DFT results

r2SCAN meta-GGA predicts that CuInSn (space group P4/nmm) has a bulk resistivity at room temperature of 10 micro-ohm cm.
r2SCAN meta-GGA gives YNi₂In₄ (space group I4/mmm) a bulk resistivity at room temperature of 65 micro-ohm cm.